Formula; Symmetry; Theory; Result
magnesium platinum silicide MgPt3Si; Cm; DFT (r2SCAN); "volume of the unit cell 332.8 Å³; number of atoms in the cell 20"
cesium copper fluoride CsCuF3; P4/mbm; DFT (r2SCAN); unit cell volume (10 atoms) 162.6 Å³
Sr2Pd6BAs; R-3m; DFT (r2SCAN); "unit cell volume (hexagonal axes) 555.9 Å³; number of formula units Z 3"
calcium hafnium nitride CaHfN2; I4_1/amd; DFT (r2SCAN); conventional cell volume (16 atoms) 206.1 Å³